Q: What does DFT (r2SCAN) give for monoclinic Ag$_2$Mg$_2$TeO$_6$ (space group C2/m)?
A: The frequency ω of the strongest infrared-active mode is 629 cm-1, the maximum IR mode intensity is 1327 km/mol, the summed IR intensity ΣI_IR is 5327 km/mol and the highest polar LO phonon frequency is 736 cm-1.

Q: What does DFT (r2SCAN) give for hexagonal YPt$_2$In$_3$ (space group P6/mmm)?
A: The density of states at the Fermi energy is 0.37 per eV per atom.

Task: estimate the rev-vdW-DF2 result for rhombohedral LaIr$_3$ (space group R$\bar{3}$m).
Answer: V/N 18.5 Å³/atom

Q: What does HSE06+D3 give for orthorhombic SiGeCl$_4$ (space group Pmn2$_1$)?
A: The computed band-gap energy is 2.88 eV.